* rock salt PbS: MACE-MPA-0 (machine-learned potential) volume of the conventional unit cell 218.1 Å³, number of atoms in the cell 8
* C2 Ta1 W2 (C2/m, monoclinic): HISS unit cell volume 116.7 Å³, number of formula units Z 2
* Ag1 Cu1 Hg1 Si1 Te4 (I-4, tetragonal): HSE06 hybrid DFT conventional cell volume 477.6 Å³, number of atoms in the cell 16, volume per atom 29.85 Å³
* O6 Pb1 Sr1 Ti2 (I-42m, tetragonal): MACE-MPA-0 (machine-learned potential) unit cell volume 248.3 Å³, number of atoms in the cell 20
* Bi1 Ir2 Y5 (I4/mcm, tetragonal): r2SCAN meta-GGA unit cell volume 831.7 Å³, number of formula units Z 4
* Fe1 Rh1 Si1 (Pnma, orthorhombic): r2SCAN meta-GGA volume of the conventional unit cell (12 atoms) 154.3 Å³
* Cd1 Cu1 Ga1 Te3 (Cm, monoclinic): MACE-MPA-0 (machine-learned potential) cell volume V (12 atoms) 372.2 Å³
* Co1 Ti1 (Pm-3m, cubic): EAM (force field) volume of the unit cell (Z = 1) 28.36 Å³
* Cs1 O2 Sb1 (C2/c, monoclinic): r2SCAN meta-GGA unit cell volume (16 atoms) 385.8 Å³
* Ba1 In1 (Pm-3m, cubic): PET-OMat-S (machine-learned potential) volume of the conventional unit cell 78.48 Å³, number of formula units Z 1, volume per atom 39.24 Å³
* Al2 O3 (P61, hexagonal): PET-OMAD-S+D3(BJ) (machine-learned potential) volume of the conventional unit cell (Z = 6) 357.2 Å³
* Cs3 Nb1 O8 (I-42m, tetragonal): DFT (PBE) unit cell volume 482.3 Å³, number of formula units Z 2, volume per atom 20.10 Å³
* Cd12 Pb1 Se16 Zn3 (I-43m, cubic): r2SCAN+rVV10 unit cell volume (Z = 2) 1772 Å³
* Se2 Te1 (R-3m, rhombohedral): rVV10 unit cell volume (hexagonal axes) 513.5 Å³, number of formula units Z 6
* Cs2CdGe3S8 (P212121): HSE06 hybrid DFT unit cell volume 1771 Å³, number of atoms in the cell 56
* Al2 Li1 Pt1 (Fm-3m, cubic): r2SCAN meta-GGA unit cell volume (16 atoms) 221.1 Å³
* IrSn2 (Fm-3m): DFT-LDA unit cell volume 253.7 Å³, number of atoms in the cell 12
* Sb3 Te7 (P-3m1, trigonal): r2SCAN+rVV10 volume of the unit cell (Z = 6) 1967 Å³
* Li1 P11 Zn4 (F-43m, cubic): r2SCAN meta-GGA cell volume V (Z = 4) 1144 Å³, volume per atom 17.88 Å³
* Rb2KCoF6 (P4/m): r2SCAN+U unit cell volume 335.4 Å³, number of atoms in the cell 20
* Al5 W1 (P6322, hexagonal): rSCAN cell volume V (12 atoms) 181.0 Å³, volume per atom 15.09 Å³
* Cd1 Mn1 S2 (I-42d, tetragonal): SevenNet-0 (machine-learned potential) unit-cell volume 383.2 Å³, number of atoms in the cell 16
* Sc4MnPd2Zn (R-3m): DFT (PBEsol) cell volume V (hexagonal axes) 405.3 Å³, number of formula units Z 3, volume per atom 16.89 Å³
* C3 N1 Ti3 V1 (Amm2, orthorhombic): SevenNet-l3i5 (machine-learned potential) unit cell volume 156.4 Å³, number of atoms in the cell 16, volume per atom 9.774 Å³